Computed values

formula & symmetry & method & result \\
\hline
alpha-WC & - & RPBE & volume of the conventional unit cell (Z = 1) 21.31 Å³; volume per atom 10.65 Å³ \\
orthorhombic RbFe2Te3 & Cmcm & r2SCAN+rVV10 & volume of the unit cell (24 atoms) 753.8 Å³ \\
Dy2Hf2O7 & Fd-3m & r2SCAN meta-GGA & conventional cell volume 1139 Å³; number of atoms in the cell 88 \\
rhombohedral ZnGaAsS & R3m & r2SCANh & unit cell volume (hexagonal axes, 12 atoms) 254.4 Å³ \\
HfNH & F-43m & rev-vdW-DF2 & unit cell volume 119.3 Å³; number of atoms in the cell 12; volume per atom 9.940 Å³ \\
Au2S & Pn-3m & rSCAN & unit cell volume (Z = 2) 146.9 Å³ \\
orthorhombic Ba2SiO4 & Pnma & r2SCAN meta-GGA & unit cell volume (Z = 4) 447.7 Å³ \\
orthorhombic ZrGeSb & Pnma & GGA-PBEsol & cell volume (12 atoms) 248.8 Å³; volume per atom 20.73 Å³ \\